1. HfNbSiGe (space group P21/m): PBEsol+SOC (remark: doubtful: it includes the strain energy of another functional's geometry) E_f -0.65 eV atom⁻¹
2. Al3Ca3SrSi5 (space group P3m1): r²SCAN with the coupling to phonons Sommerfeld constant γ from r2SCAN 17.70 mJ/(mol K²)